{"formula": "Mg3Hg", "sg": "R32", "xc": "r2SCAN", "plasma frequency [eV]": 4.49, "rms Fermi velocity [×10⁵ m/s]": 6.70, "resistivity times mean free path [×10⁻¹⁶ Ω m²]": 17.9, "lowest plasma frequency [eV]": 4.19, "highest plasma frequency [eV]": 4.63, "resistivity times mean free path along best axis [×10⁻¹⁶ Ω m²]": 17.4}
{"formula": "Ba3Au2In", "sg": "P4/mmm", "xc": "r2SCAN", "plasma frequency [eV]": 3.91, "rms Fermi velocity [×10⁵ m/s]": 5.20, "resistivity times mean free path [×10⁻¹⁶ Ω m²]": 18.4, "lowest plasma frequency [eV]": 3.36, "highest plasma frequency [eV]": 4.16, "resistivity times mean free path along best axis [×10⁻¹⁶ Ω m²]": 15.3}